Calculated properties

Co2NiV (R-3m, #166) by r2SCAN meta-GGA → average self-force constant of V 160 N/m, average self-force constant of Co 189 N/m, average self-force constant of Ni 161 N/m
NiPtW2 (Pmm2, #25) by MACE-MPA-0 (machine-learned potential) → lowest zone-center optical phonon frequency (negative if imaginary) 63.56 cm^-1
amorphous (SrO)0.51(SiO2)0.448(La2O3)0.042 by r2SCAN meta-GGA (remark: a learned potential made the glass) → energy of formation (E_form) -3.210 eV atom⁻¹
Im-3m Mo(110) on R3m InGaZnO4(11-20) by r2SCAN+rVV10 with HSE06 band edges (remark: this method failed a lab check: a barrier's change between two metals on one substrate) → Schottky barrier Φn -0.12 eV, Schottky barrier Φp 3.11 eV